Simulation summary

Calculations on Mg5Pt2Ag (Pbam) with DFT (r2SCAN) yield an ε_1 at 633 nm of -20 and an imaginary permittivity ε″ at 633 nm of 9.1.
Calculations on Ba2In3Ga4Al (P-4m2, no. 115) with DFT (r2SCAN) yield an ε_1 at 633 nm of -0.08 and an imaginary permittivity ε″ at 633 nm of 27.
Calculations on Sr3Ag2Sn7 (P2/m, no. 10) with DFT (r2SCAN) yield an ε_1 at 633 nm of -7.8 and an imaginary permittivity ε″ at 633 nm of 16.
Calculations on Sr2LaIr (Amm2) with r2SCAN+rVV10 yield an ε_1 at 633 nm of -1.8 and an imaginary permittivity ε″ at 633 nm of 15.
Calculations on La2GeSi (Amm2, no. 38) with DFT (r2SCAN) yield an ε_1 at 633 nm of 5.7 and an imaginary permittivity ε″ at 633 nm of 16.
With r2SCAN+rVV10, we obtain for Y3InTe (P21/m) an ε_1 at 633 nm of 0.69 and an imaginary permittivity ε″ at 633 nm of 12.
With r2SCAN+U, we obtain for LiTi2O4 (P2/m, no. 10) an ε_1 at 633 nm of 2.8 and an imaginary permittivity ε″ at 633 nm of 0.67.
Calculations on CaCu5Si2 (Immm, no. 71) with DFT (r2SCAN) yield an ε_1 at 633 nm of -10 and an imaginary permittivity ε″ at 633 nm of 12.
With DFT (r2SCAN), we obtain for CaScAg6 (C2/m, no. 12) an ε_1 at 633 nm of -5.4 and an imaginary permittivity ε″ at 633 nm of 11.
Calculations on InGa4 (I4/mmm) with DFT (r2SCAN) yield an ε_1 at 633 nm of -34 and an imaginary permittivity ε″ at 633 nm of 48.
Calculations on Ca2Rh4AgSb3 (P-4m2, no. 115) with DFT (r2SCAN) yield an ε_1 at 633 nm of -4.3 and an imaginary permittivity ε″ at 633 nm of 14.
With DFT (r2SCAN), we obtain for Ti2Pd2In (P42/mnm, no. 136) an ε_1 at 633 nm of -3.9 and an imaginary permittivity ε″ at 633 nm of 26.
Calculations on Y2Rh3Ir2B4 (Fmmm) with DFT (r2SCAN) yield an ε_1 at 633 nm of 4.0 and an imaginary permittivity ε″ at 633 nm of 22.
Calculations on Mg6PdGa2 (P-62m, no. 189) with DFT (r2SCAN) yield an ε_1 at 633 nm of -26 and an imaginary permittivity ε″ at 633 nm of 25.
Calculations on HfPdAl (P-62c, no. 190) with DFT (r2SCAN) yield an ε_1 at 633 nm of 4.9 and an imaginary permittivity ε″ at 633 nm of 26.
With DFT (r2SCAN), we obtain for LaPtSnH2 (P63/mmc, no. 194) an ε_1 at 633 nm of 6.0 and an imaginary permittivity ε″ at 633 nm of 8.7.
With DFT (r2SCAN), we obtain for Ag7Zn2GaSn2 (Cmmm, no. 65) an ε_1 at 633 nm of -20 and an imaginary permittivity ε″ at 633 nm of 15.
Calculations on La2AuGa10 (I4/mmm, no. 139) with DFT (r2SCAN) yield an ε_1 at 633 nm of -3.6 and an imaginary permittivity ε″ at 633 nm of 30.
With DFT (r2SCAN), we obtain for Cu2Ag5Au4 (P2/m, no. 10) an ε_1 at 633 nm of -13 and an imaginary permittivity ε″ at 633 nm of 7.7.
With DFT (r2SCAN), we obtain for Zr2Ni3 (Fdd2, no. 43) an ε_1 at 633 nm of 0.65 and an imaginary permittivity ε″ at 633 nm of 30.
Calculations on ZrPdIn2 (Cmcm, no. 63) with DFT (r2SCAN) yield an ε_1 at 633 nm of 4.1 and an imaginary permittivity ε″ at 633 nm of 20.
Calculations on Hf3Ni2CuZn3 (P-62m, no. 189) with DFT (r2SCAN) yield an ε_1 at 633 nm of 7.2 and an imaginary permittivity ε″ at 633 nm of 29.
Calculations on Sr4Au2In5 (P2/m) with DFT (r2SCAN) yield an ε_1 at 633 nm of -8.8 and an imaginary permittivity ε″ at 633 nm of 11.
Calculations on Ba2CuAu6In (C2/m, no. 12) with DFT (r2SCAN) yield an ε_1 at 633 nm of -7.7 and an imaginary permittivity ε″ at 633 nm of 16.